Calculations on PtTi₃₅N₃₆ (space group P4/mmm, No. 123) with r²SCAN yield a unit cell volume of 686.9 Å³, a number of formula units Z of 1 and a volume per atom of 9.540 Å³.

Calculations on LaCe3In2Ge4 (space group Amm2) with r²SCAN (remark: doubtful) yield a unit cell volume of 507.2 Å³, a number of atoms in the cell of 20 and a volume per atom of 25.36 Å³.

With PET-OMat-S+D3(BJ) (machine-learned potential), we obtain for Cs2Ag4Cl4IBr (space group Pm) a unit cell volume of 369.4 Å³, a number of formula units Z of 1 and a volume per atom of 30.78 Å³.

Calculations on rhombohedral PrAlO₃ with HSE yield a unit cell volume (hexagonal axes) of 320.7 Å³ and a number of formula units Z of 6.

With GGA-PBEsol, we obtain for LiCuSb (space group F-43m, No. 216) a unit cell volume of 212.5 Å³, a number of formula units Z of 4 and a volume per atom of 17.71 Å³.

Calculations on NaHf₃Te₆ (space group C2/m, No. 12) with r2SCAN+rVV10 yield a unit cell volume of 625.0 Å³ and a number of formula units Z of 2.

Calculations on WMo₅ (space group P-3m1, No. 164) with TM yield a unit cell volume (Z = 1) of 93.94 Å³.

Calculations on Mn₃Pt (space group Pm-3m, No. 221) with PET-OMat-S (machine-learned potential) (remark: not the ground state) yield a unit cell volume (4 atoms) of 52.34 Å³.